We ran PBEsol+DMFT on Cr1 Mo2 W1 (space group P4/mmm, tetragonal) and found that its electronic heat capacity coefficient γ is 7.556 mJ/(mol K²).
When the (1 1 1) Fe surface (space group Fm-3m, cubic) (film thickness 7.9 Å) is calculated with PBEsol+DMFT, the electronic heat capacity coefficient γ is 12.22 mJ/(mol K²).